DFT-HSE06 run on AgAlCl6Cs2 [No. 225] finished: computed least direct gap = 3.77 eV, computed band gap with spin-orbit coupling = 3.74 eV
DFT-HSE06 run on AsPSb2Sc4 [No. 10], tin substituting for arsenic, 1 in 4 finished: density of states within about 0.4 eV of the Fermi level = 0.171 states/eV per atom
r2SCAN+rVV10 run on F-43m ZnSe(110) on I-4 ZnIn2Se4(100) finished: work of separation = 0.262 J/m², shortest distance across = 2.41 Å, interface dipole = -0.506 eV
DFT-r2SCAN run on D022 VPd3 [I4/mmm], Mo substituting for V, 12.5% Mo finished: lattice constant a = 3.853 Å, lattice constant c = 7.827 Å, mean distance from the doped site to its 12 nearest neighbours = 2.736 Å, change in volume per atom = 0.408 %
DFT-r2SCAN run on Ca2O16Zr7 [No. 148], at 300 K finished: lattice thermal conductivity (a) = 4.7 W/(m K), lattice thermal conductivity (b) = 4.7 W/(m K), lattice thermal conductivity (c) = 4.5 W/(m K)
DFT-r2SCAN run on Rh3Sr2Zn [No. 166] finished: unscreened plasma energy of free electrons = 3.13 eV, least unscreened plasma energy over polarisations = 1.97 eV, lowest plasmon = 7.04 eV, plasmonic quality −ε1/ε2 at 633 nm = 0.22, sunlight absorbed by an opaque piece = 39 %, daylight through a 10 nm film = 26 %
DFT-r2SCAN run on BaF2MoO5Te [No. 14] finished: bulk over shear modulus = 1.93, longitudinal sound speed = 3.63 km/s, transverse sound speed = 2.01 km/s, mean sound speed = 2.24 km/s, Debye temperature = 268 K, minimum lattice thermal conductivity = 0.69 W/(m K)
r2SCAN+U run on Ca2MnO3 [Immm] finished: bulk modulus = 128 GPa